Calculated properties

crystal; symmetry; case; theory; remark; result
ZnSnAs2; R3m; -; r²SCAN + SOC; The undoped crystal's own electrons and holes change the coefficient by 10 μV/K or more up to 10¹⁹ per cm³ at 300 K, up to 10²⁰ at 600 K and up to 10²⁰ at 900 K, and the second set's often at heavier doping and lower temperature too. Those values, of which some even have their sign reversed, hang on the gap, and on giving electrons and holes the same relaxation time. r2SCAN usually makes a gap too narrow. HSE06 gives these bands a gap of 0.04 eV; "n_i at 300 K 4.8e+18 per cm³; n_i at 600 K 2.3e+19 per cm³; n_i at 900 K 5.4e+19 per cm³"
orthorhombic K3H2F; Immm; under 1.5 GPa; r²SCAN; -; frequency of the lowest Γ-point optical mode (negative values denote imaginary frequencies) 104.6 cm-1
monoclinic Pd8AgSe2; Cm; -; r²SCAN; -; "average Bader volume of Pd 16.1 Å3; average Bader volume of Ag 16.8 Å3; average Bader volume of Se 15.5 Å3"
rhombohedral Sc2ZnSiO6; R3; -; r²SCAN; -; hole effective mass (harmonic mean over directions) 1.346 m0
orthorhombic Rb2TeSe2; Cmc2_1; electron transport; r²SCAN + SOC; The undoped crystal's own electrons and holes change the coefficient by 10 μV/K or more up to 10¹⁸ per cm³ at 900 K, and the second set's often at heavier doping and lower temperature too. Those values hang on the gap, and on giving electrons and holes the same relaxation time. r2SCAN usually makes a gap too narrow. HSE06 gives these bands a gap of 1.41 eV; "maximum power factor per unit relaxation time (PF/τ) at 300 K 9.9 ×10¹⁰ W/(m K² s); maximum power factor per unit relaxation time (PF/τ) at 600 K 20 ×10¹⁰ W/(m K² s); maximum power factor per unit relaxation time (PF/τ) at 900 K 30 ×10¹⁰ W/(m K² s)"
cubic Cr4SiSe8; F-43m; -; r²SCAN and PBEsol+U; -; "C11 89.9 GPa; C12 39.1 GPa; C44 33.3 GPa"
hexagonal Co (0001) on Cu (111); -; -; r²SCAN+rVV10; -; "interface separation energy 4.06 J/m2; minimum atom–atom distance between film and substrate 2.52 angstrom; junction contact potential 0.02 eV"
BaMgAsBr; P4/nmm; -; PET-MAD-S 1.6 (machine-learned potential); -; K_0 32 GPa